Calculated properties

With harmonic phonons in HSE06 (with PBEsol+U's Born charges), we obtain for MgFeGeO4 (space group Pnma, #62) a highest phonon at Γ without the LO shift by HSE06 of 806 cm⁻¹, a lowest optical phonon at Γ (negative if imaginary) by HSE06 of 8 cm⁻¹, a lowest phonon among the waves that double the cell (negative if imaginary) by HSE06 of -7 cm⁻¹ and a top of the phonon spectrum by HSE06 of 849 cm⁻¹.